Q: What does r2SCAN give for tetragonal U2Cu4As5 (space group I4/mmm)?
A: The E_above_hull is 3 meV/atom, the cohesive energy Ec is 4.23 eV per atom, the Fermi-level density of states is 0.48 per eV per atom, the unrenormalised electronic heat capacity coefficient is 12.4 mJ/(mol K²), the mass per unit volume is 9.32 g/cm3 and the E_form (SOC) is -0.509 eV per atom.

Q: What does r2SCAN+rVV10 give for Sr2SnSbSe5 (space group Cmc21)?
A: The E_above_hull is 69 meV/atom, the cohesive energy Ec is 3.83 eV per atom, the Fermi-level density of states is 0.17 per eV per atom, the unrenormalised electronic heat capacity coefficient is 3.69 mJ/(mol K²), the mass per unit volume is 5.28 g/cm3 and the E_form (SOC) is -1.201 eV per atom.

Q: What does r2SCAN give for orthorhombic NiIrSi2 (space group Pmc21)?
A: The E_above_hull is 29 meV/atom, the cohesive energy Ec is 5.89 eV per atom, the Fermi-level density of states is 0.31 per eV per atom, the unrenormalised electronic heat capacity coefficient is 2.92 mJ/(mol K²), the mass per unit volume is 9.71 g/cm3 and the E_form (SOC) is -0.598 eV per atom.

Q: What does r2SCAN give for Au2SbSe (space group Cm)?
A: The E_above_hull is 94 meV/atom, the cohesive energy Ec is 3.02 eV per atom, the Fermi-level density of states is 0.27 per eV per atom, the unrenormalised electronic heat capacity coefficient is 2.56 mJ/(mol K²), the mass per unit volume is 10.19 g/cm3 and the E_form (SOC) is -0.044 eV per atom.